First-principles data

According to DFT (r2SCAN), huntite-type LuAl3B4O12 has a volume of the conventional unit cell (hexagonal axes, Z = 3) of 534.0 Å³. According to r2SCAN+rVV10, AlGa2Se2S2 (R-3m, No. 166) has a unit cell volume (hexagonal axes, 42 atoms) of 926.1 Å³. According to PET-OMAD-S (machine-learned potential), Ga3InP4 (P3m1, No. 156) has a unit cell volume of 171.3 Å³ and a number of atoms in the cell of 8. At the TM level, NiPd7 (Fm-3m, No. 225) (remark: doubtful: the run may have ended in a false, metastable or unconverged electronic or spin state) shows a unit cell volume of 456.0 Å³ and a number of atoms in the cell of 32.